Computed values

emplectite BiCuS<sub>2</sub>, ion: Cu, by: vacancy | the learned potential PET-MAD (on structures that it relaxed and DFT didn't) | MLIP energy barrier for copper migration via the vacancy mechanism: 0.64 eV